C2GeTi4Zn [P-6m2]; PET-MAD-S 1.6 (machine-learned potential); volume of the conventional unit cell (Z = 1): 107.1 Å³; volume per atom: 13.39 Å³
AlGeLaO6Ti [F-43m]; GGA-PBE; volume of the conventional unit cell: 452.9 Å³; number of atoms in the cell: 40
Ac2SnZn [Fm-3m]; GGA-PBEsol; volume of the conventional unit cell: 492.7 Å³; number of formula units Z: 4
LaTe [P63mc]; GGA-PBEsol (remark: doubtful: it relaxed to a cell whose proportions differ from the given one's by over 8%); volume of the conventional unit cell (4 atoms): 163.8 Å³
BaPtSi3 [I4mm]; PET-MAD-S 1.6 (machine-learned potential); volume of the conventional unit cell (10 atoms): 197.1 Å³
antiperovskite Mn3NiN [Pm-3m]; r²SCAN; volume of the conventional unit cell: 58.40 Å³; number of atoms in the cell: 5
YZnIn5 [P4/mmm]; GGA-PBEsol; volume of the conventional unit cell: 165.3 Å³; number of atoms in the cell: 7; volume per atom: 23.62 Å³
CaSe4SiTl2 [I-42m]; PBE0-1/3; volume of the conventional unit cell (16 atoms): 455.5 Å³
O3SrTi [Amm2]; rigid-ion Morse (force field) (remark: doubtful); volume of the conventional unit cell (Z = 2): 120.7 Å³; volume per atom: 12.07 Å³
CdF4Zn [Cmmm]; PET-OMAD-S+D3(BJ) (machine-learned potential); volume of the conventional unit cell: 158.8 Å³; number of formula units Z: 2
AlCs2F6Li [Fm-3m]; r2SCAN0; volume of the conventional unit cell (40 atoms): 602.0 Å³
Pd2S3Se [P21]; r2SCAN+rVV10; volume of the conventional unit cell: 238.2 Å³; number of formula units Z: 2
Cu3La [P63/mmc]; r²SCAN; volume of the conventional unit cell: 150.5 Å³; number of formula units Z: 2
Ca4S5Y [I4/mmm]; r²SCAN; volume of the conventional unit cell: 450.6 Å³; number of formula units Z: 2
F6PbSr [P312]; GGA-PBEsol; volume of the conventional unit cell (8 atoms): 147.5 Å³; volume per atom: 18.44 Å³
Ba2F2Li2STe [P4mm]; r²SCAN; volume of the conventional unit cell: 178.4 Å³; number of formula units Z: 1
CGe4Sn3 [Pm]; MACE-MPA-0 (machine-learned potential); volume of the conventional unit cell (Z = 1): 192.4 Å³
Pb3S3SeSn [Pm-3m]; PET-MAD-S 1.6 (machine-learned potential); volume of the conventional unit cell (8 atoms): 216.2 Å³; volume per atom: 27.03 Å³
ZrTi2O6 [C2]; GGA-PBEsol; volume of the conventional unit cell (Z = 2): 379.5 Å³
N2Re [P21/c]; r²SCAN; volume of the conventional unit cell: 107.3 Å³; number of formula units Z: 4
Bi2InO4F [C2/m]; SevenNet-0 (machine-learned potential); volume of the conventional unit cell (Z = 2): 231.5 Å³
AgAuMgPd [Pmmm]; rMS-RPBEl; volume of the conventional unit cell: 65.37 Å³; number of formula units Z: 1
O2SSb2 [P21/m]; SCAN+rVV10; volume of the conventional unit cell (Z = 2): 211.6 Å³
MgZnO2 [P3m1]; revPBE; volume of the conventional unit cell: 50.70 Å³; number of atoms in the cell: 4
CoCrRb2Se4 [Fddd]; r2SCAN+rVV10; volume of the conventional unit cell: 1827 Å³; number of formula units Z: 8
HgZnS2 [Cm]; GGA-PBEsol; volume of the conventional unit cell (24 atoms): 532.5 Å³; volume per atom: 22.19 Å³
ordered Ba0.5Ca0.5Ga2 [Imm2]; r²SCAN; volume of the conventional unit cell: 283.6 Å³; number of atoms in the cell: 12
GeLu2O7Si [Cm]; r²SCAN; volume of the conventional unit cell: 289.0 Å³; number of formula units Z: 2
CeGe2Rh [Cmcm]; GGA-PBE; volume of the conventional unit cell (Z = 4): 321.0 Å³
Co2NiPt5Si8 [Cm]; r²SCAN; volume of the conventional unit cell: 439.5 Å³; number of atoms in the cell: 32
HfO4Zn2 [C2/m]; SevenNet-l3i5+D3(BJ) (machine-learned potential); volume of the conventional unit cell: 177.0 Å³; number of atoms in the cell: 14
NiSiY [P-6m2]; r²SCAN; volume of the conventional unit cell (9 atoms): 163.3 Å³